Simulation summary

In3AlGa2Sb6 [P31m, no. 157] / PBEsol+D3 (remark: doubtful: it includes the strain energy of another functional's geometry) / ΔH_mix relative to InGaSb2 (P3m1) and InAlSb2 (P3m1) 1.302 meV/atom